Zn0.39Ga0.31In0.16Sn0.14O1.375 glass | r2SCAN with HSE06's shift (remark: a learned potential made the glass) | n(633 nm) 2.041
Si0.63N0.22H0.15 glass (2.048 g/cc) | r2SCAN with HSE06's shift (remark: a learned potential made the glass; this method failed a lab check: refractive index) | n(633 nm) 3.112
H0.42C0.23Si0.2N0.15 glass (2.361 g/cc) | r2SCAN with HSE06's shift (remark: a learned potential made the glass; this method failed a lab check: refractive index) | n(633 nm) 2.067
amorphous Sn76Ga24 oxide | r2SCAN with HSE06's shift (remark: a learned potential made the glass) | n(633 nm) 2.040
Si0.59H0.32N0.09 glass (2.355 g/cc) | r2SCAN with HSE06's shift (remark: a learned potential made the glass; this method failed a lab check: refractive index) | n(633 nm) 3.577
Sn0.71Mg0.22Ga0.07O1.745 glass | r2SCAN with HSE06's shift (remark: a learned potential made the glass) | n(633 nm) 2.004
amorphous Sn33Zn30Zr23Ga14 oxide | r2SCAN with HSE06's shift (remark: a learned potential made the glass) | n(633 nm) 2.046